Simulation summary

## MnPtZnGa in I-4m2
r²SCAN results
size of the Zn NMR quadrupolar coupling CQ: 7.27 MHz
position of the highest-frequency peak in the zinc NQR spectrum: 2.18 MHz
Vzz at the Ga nucleus: -2.31 ×10²¹ V/m²
electric field gradient asymmetry η at the gallium nucleus: 0.00
size of the Ga NMR quadrupolar coupling CQ: 9.56 MHz
position of the highest-frequency peak in the gallium NQR spectrum: 4.78 MHz

## tetragonal In2TeSe4 in I4/m, point defect V_In
r²SCAN+rVV10 with HSE06 band edges results
(0/+1) CTL above the VBM: 0.16 eV
(0/+1) CTL below the CBM: 1.89 eV
(−1/0) CTL above the VBM: 0.43 eV
(−1/0) CTL below the CBM: 1.62 eV